Computed values

r²SCAN gives ZnGaON (Pmc2₁) (at 600 K) a frequency below which heat is carried in 100 nm grains (50%) of 99 cm-1 and a frequency below which heat is carried in 100 nm grains (90%) of 213 cm-1.

r²SCAN gives ScTi₃ (Pmmn) a magnetic moment of 0.0 μB/atom.